Computed values

[RPBE] Sn3Ru2 (space group #121), face: (0 0 1) (remark: on (001)): PZC (RPBE) = -0.70 V, double-layer capacitance (RPBE) = 21.3 μF/cm²